DFT results

| compound | symmetry | method | result |
|---|---|---|---|
| Cr$_{2}$In | #139 | PBEsol | unit cell volume (6 atoms) 84.58 Å³ |
| Ti$_{3}$W$_{2}$Al | #123 | r²SCAN+SOC | unit cell volume 96.44 Å³; number of formula units Z 1; volume per atom 16.07 Å³ |
| titanium tin carbide MAX phase | - | PBEsol | unit cell volume 116.5 Å³; number of formula units Z 2; volume per atom 14.56 Å³ |
| YbCdSn | #189 | r2SCAN | unit cell volume (Z = 3) 231.5 Å³ |
| K3Mo2O7I | P63/mmc | PBEsol | unit cell volume 505.3 Å³; number of formula units Z 2; volume per atom 19.43 Å³ |
| cubic ZnIn2S4 | Fd-3m | PBE | unit cell volume (56 atoms) 1236 Å³ |
| K$_{2}$MgNiF$_{6}$ | #123 | r2SCAN | unit cell volume 126.7 Å³; number of formula units Z 1; volume per atom 12.67 Å³ |
| Ta$_{2}$NbWCo$_{8}$ | #115 | r2SCAN | unit cell volume (12 atoms) 146.4 Å³ |
| ordered Hf$_{0.5}$Ti$_{0.5}$O$_{2}$ | #11 | PBEsol | unit cell volume (12 atoms) 220.8 Å³ |
| RuCo$_{2}$PdSi$_{8}$ | #123 | PET-OMAD-S (machine-learned potential) | unit cell volume (Z = 1) 165.4 Å³ |
| SrCa2Te3 | P-3m1 | OFR2 | unit cell volume 197.3 Å³; number of formula units Z 1 |
| Cd$_{3}$SbBr$_{3}$ | #221 | LDA | unit cell volume 185.4 Å³; number of formula units Z 1; volume per atom 26.49 Å³ |
| NaNbS$_{2}$ | #187 | r2SCAN | unit cell volume (4 atoms) 71.99 Å³ |
| MoOS | #129 | WC | unit cell volume 81.63 Å³; number of formula units Z 2 |
| Hf$_{2}$NbPd$_{15}$Si$_{3}$ | #65 | PET-OMAD-S (machine-learned potential) | unit cell volume 636.9 Å³; number of formula units Z 2 |
| cubic Na2MnH6 | No. 225 | r2SCAN | unit cell volume 387.6 Å³; number of formula units Z 4 |